First-principles data

ZnMg2Te3 [Cc, No. 9] / r²SCAN+rVV10 / bulk/shear modulus ratio: 2.66 / vl: 3.83 km s⁻¹ / shear wave velocity: 1.92 km s⁻¹ / average elastic wave velocity vm: 2.15 km s⁻¹ / Debye characteristic temperature: 202 K / minimum lattice thermal conductivity κ_min: 0.43 W/(m K)
Ga4Ir3Ni [I4/mmm, No. 139] / r2SCAN (remark: metallic, and in good metals electrons carry most of the heat) / bulk/shear modulus ratio: 3.10 / vl: 4.66 km s⁻¹ / shear wave velocity: 2.21 km s⁻¹ / average elastic wave velocity vm: 2.49 km s⁻¹ / Debye characteristic temperature: 311 K / minimum lattice thermal conductivity κ_min: 0.89 W/(m K)
Ba6Te5Se [C2/m, No. 12] / r²SCAN+rVV10 / bulk/shear modulus ratio: 1.73 / vl: 3.41 km s⁻¹ / shear wave velocity: 1.95 km s⁻¹ / average elastic wave velocity vm: 2.17 km s⁻¹ / Debye characteristic temperature: 186 K / minimum lattice thermal conductivity κ_min: 0.34 W/(m K)
AuPClF3 [Pnma, No. 62] / r²SCAN+rVV10 / bulk/shear modulus ratio: 1.94 / vl: 2.28 km s⁻¹ / shear wave velocity: 1.26 km s⁻¹ / average elastic wave velocity vm: 1.40 km s⁻¹ / Debye characteristic temperature: 160 K / minimum lattice thermal conductivity κ_min: 0.39 W/(m K)
Nb4TaSb4 [I4/m, No. 87] / r2SCAN (remark: metallic, and in good metals electrons carry most of the heat) / bulk/shear modulus ratio: 1.81 / vl: 4.45 km s⁻¹ / shear wave velocity: 2.51 km s⁻¹ / average elastic wave velocity vm: 2.79 km s⁻¹ / Debye characteristic temperature: 299 K / minimum lattice thermal conductivity κ_min: 0.68 W/(m K)
Ta4WMo3 [Pmmm] / r2SCAN (remark: metallic, and in good metals electrons carry most of the heat) / bulk/shear modulus ratio: 3.14 / vl: 4.83 km s⁻¹ / shear wave velocity: 2.28 km s⁻¹ / average elastic wave velocity vm: 2.57 km s⁻¹ / Debye characteristic temperature: 300 K / minimum lattice thermal conductivity κ_min: 0.80 W/(m K)
MoGd3O7 [Pnma, No. 62] / r²SCAN+U / bulk/shear modulus ratio: 1.99 / vl: 5.52 km s⁻¹ / shear wave velocity: 3.03 km s⁻¹ / average elastic wave velocity vm: 3.38 km s⁻¹ / Debye characteristic temperature: 422 K / minimum lattice thermal conductivity κ_min: 1.1 W/(m K)
CaH4P2O8 [P-1, No. 2] / r2SCAN / bulk/shear modulus ratio: 1.72 / vl: 5.84 km s⁻¹ / shear wave velocity: 3.34 km s⁻¹ / average elastic wave velocity vm: 3.71 km s⁻¹ / Debye characteristic temperature: 513 K / minimum lattice thermal conductivity κ_min: 1.5 W/(m K)
Sr5Ir2Zn5 [C2/m] / r2SCAN (remark: metallic, and in good metals electrons carry most of the heat) / bulk/shear modulus ratio: 1.77 / vl: 3.14 km s⁻¹ / shear wave velocity: 1.79 km s⁻¹ / average elastic wave velocity vm: 1.99 km s⁻¹ / Debye characteristic temperature: 197 K / minimum lattice thermal conductivity κ_min: 0.41 W/(m K)
filled skutterudite Ru4EuSb12 / r2SCAN (remark: metallic, and in good metals electrons carry most of the heat) / bulk/shear modulus ratio: 1.99 / vl: 4.54 km s⁻¹ / shear wave velocity: 2.49 km s⁻¹ / average elastic wave velocity vm: 2.77 km s⁻¹ / Debye characteristic temperature: 286 K / minimum lattice thermal conductivity κ_min: 0.64 W/(m K); vs lab value: Debye temperature = 262 K (filled skutterudite, single crystal, calorimetric, fitted together with an Einstein mode)
Ir5Mo [P-62m, No. 189] / r2SCAN (remark: metallic, and in good metals electrons carry most of the heat) / bulk/shear modulus ratio: 2.06 / vl: 5.44 km s⁻¹ / shear wave velocity: 2.96 km s⁻¹ / average elastic wave velocity vm: 3.30 km s⁻¹ / Debye characteristic temperature: 404 K / minimum lattice thermal conductivity κ_min: 1.1 W/(m K)
UTl3 [Pm-3m] / r2SCAN (remark: metallic, and in good metals electrons carry most of the heat) / bulk/shear modulus ratio: 2.08 / vl: 2.68 km s⁻¹ / shear wave velocity: 1.45 km s⁻¹ / average elastic wave velocity vm: 1.62 km s⁻¹ / Debye characteristic temperature: 161 K / minimum lattice thermal conductivity κ_min: 0.35 W/(m K)